Calculated properties

Task: estimate the r2SCAN result for Cr4SnSe8 (R-3m) (temperature: 300 K) (remark: metallic, and in good metals electrons carry most of the heat; the lattice part leaves out scattering by electrons, so may be too high).
Answer: κph 2.2 W/(m·K), kL (no isotope scattering) 2.2 W/(m·K), lattice thermal conductivity κL for 100 nm grains 1.7 W/(m·K), lattice thermal diffusivity αL 1.3 mm²/s, constant-volume heat capacity 1.70 MJ/(m³ K) and specific-heat-weighted anharmonic phonon linewidth in percent of frequency 2.0

Q: What does HSE06 give for Li2Mn3CrO8 (C2/m)?
A: The computed electronic band gap is 2.01 eV.

Task: estimate the r²SCAN+rVV10 with HSE06 band edges result for Pnma GeS(100) on P63/mmc MoTe2(0001).
Answer: valence-band offset (GeS minus MoTe2) -0.0108 eV and conduction-band offset (GeS minus MoTe2) 0.469 eV

Q: What does r2SCAN give for Sc6Ni5Ag (Cmmm)?
A: The volume per atom is 16.3 A^3/atom.

Q: What does r2SCAN give for VWMo (Cm)?
A: The hyperbolic bandwidth is 0.00 eV and the mean interband ε″ (800–2500 nm) is 42.

Task: estimate the r2SCAN result for WIrZn (P4/nmm) (remark: metallic, and in good metals electrons carry most of the heat).
Answer: B/G 2.06, longitudinal wave speed cL 4.59 km s⁻¹, transverse wave speed cT 2.49 km s⁻¹, mean acoustic wave velocity 2.78 km s⁻¹, ΘD 339 K and minimum lattice thermal conductivity κ_min 0.89 W/(m·K)

Task: estimate the rVV10 result for C12H4Cl4Se2S4 (P-1).
Answer: formation energy per atom 0.07 eV atom⁻¹

Task: estimate the HSE06 result for BaHg2(BO3)2 (P-1).
Answer: computed lowest direct bandgap 3.53 eV, bandgap calculated with spin–orbit coupling (SOC) 2.77 eV and computed minimum direct band gap with spin-orbit coupling 3.54 eV

Q: What does r²SCAN+rVV10 with HSE06 band edges give for Ta(110) on YF3(001) (β-YF3 structure)?
A: The n-type Schottky barrier is 3.47 eV.

Q: What does r²SCAN+rVV10 give for BaPdPtSb2 (I4/mmm)?
A: The shear modulus G is 36.2 GPa, the Young's modulus (Y) is 95.6 GPa, the Poisson's ratio is 0.32, the ρ is 9.32 g/cm³, the K is 88.4 GPa and the universal elastic anisotropy index is 0.11.

Task: estimate the r²SCAN+rVV10 shifted to the HSE06 gap result for Sr3In2P4 (C2/c).
Answer: computed absorption onset energy minus bandgap 0.37 eV, direct-transition absorption onset at α = 10 × 10⁴ cm⁻¹ 2.66 eV, coefficient of direct absorption for 589 nm light 0.87 per μm and ideal PCE at 0.5 μm absorber thickness (direct transitions only) 20.4 %

Q: What does r2SCAN give for SrAl (Cmcm)?
A: The absorption cross section per unit volume of a small sphere in water from 400 to 700 nm is 26 μm²/μm³ and the absorption cross section per unit volume of a small sphere in water from 700 to 1350 nm is 7.8 μm²/μm³.

Task: estimate the r²SCAN+rVV10 result for KCaInCl6 (P-31c).
Answer: Vzz(K) -0.179 ×10²¹ V/m², EFG asymmetry parameter η at the K site 0.00, K quadrupolar coupling magnitude 0.261 MHz, highest-frequency K NQR line 0.131 MHz, Vzz(Ca) 0.83 ×10²¹ V/m² and EFG asymmetry parameter η at the Ca site 0.00

Task: estimate the HSE06 result for the (001) facet of SBN50 (BaSrNb4O12) (P4/mmm) (top layer a half layer of SrO2, then Nb2O4, from the bulk band edges).
Answer: surface electron affinity 3.92 eV

Q: What does HSE06 give for a Cl dopant on an O site adjacent to the H interstitial in corundum (alumina)?
A: The E_bind for (Cl_O–H_i)•• formed from Cl_O• + H_i• (energy cost of separating the pair) is 0.29 eV and the E_bind for (Cl_O–H_i)× formed from Cl_O• + H_i′ (energy cost of separating the pair) is 0.85 eV.

Q: What does HSE06 with spin–orbit coupling give for orthorhombic silicon diphosphide (Pbam)?
A: The thermoelectric power of the undoped crystal parallel to the c axis at 900 K is -886 μV K⁻¹.